Calculated properties

Sc2YAlO6 (space group R-3) by LDA => average electron effective mass 1.67 mₑ
Ag2GeMgS4 (space group P-42m, #111) by GGA-PBEsol => C33 81.67 GPa, C44 25.84 GPa, Voigt-Reuss-Hill Poisson ratio ν_VRH 0.376, longitudinal wave speed cL in a polycrystal 4.606 km/s, isotropic aggregate VS 2.054 km/s, Debye temperature ΘD from the average sound velocity 247.3 K
BaGa2Ge2O8 (space group P21/c, #14), aluminum incorporated on the germanium sublattice, site 4e at 0.06 0.08 0.74 by r2SCAN with HSE06 band edges (remark: further charges may be stable) => no. of unpaired electrons for defect charge 0 1, no. of unpaired electrons for defect charge -1 0.00
As3Ba2Ca2F5Zn3 (space group R-3m, #166) by HSE => theoretical band gap 1.23 eV
Au7Cs4Sn2 (space group R-3m, #166) by r²SCAN => bulk modulus K 39 GPa
Ba2MgPt3Ga4 (space group P-4m2) by r²SCAN => nearest-neighbour Pt–Ga distance 2.59 angstrom, nearest-neighbour Mg–Ga distance 2.68 angstrom, nearest-neighbour Ba–Ga distance 3.44 angstrom
AgInSc6Zn4 (space group I4/mmm, #139) by r2SCAN+SOC => electronic density of states near the Fermi level (within about 0.4 eV) 0.733 states/eV per atom
CoKLiO3 (space group Cmcm, #63) by r2SCAN+U => energy above hull (E_hull) 66 meV atom⁻¹, ρ_calc 3.60 g/cm3